formula, space group, functional, r2SCAN molecular adsorption energy of H2 [eV]
(11-1) AsLaO3 surface, P2_1/m, r²SCAN, -0.09